Mg2SiO4 [P-3m1], biaxially strained by +1.5% in the (0001) plane by rigid-ion Morse (force field) → energy difference ΔE with respect to the unstrained lattice 2.968 meV atom⁻¹, mean in-plane stress (negative in compression) 2.843 GPa
C8H13NO3S [P2_1] by r2SCAN+rVV10 → ΔH_f -0.33 eV per atom
Sc2ZrPd3 [P4/mmm] by r2SCAN → calculated bandgap 0.00 eV
OsNF3 [Cmcm] by r2SCAN+rVV10 → total magnetic moment per atom 0.00 μ_B/atom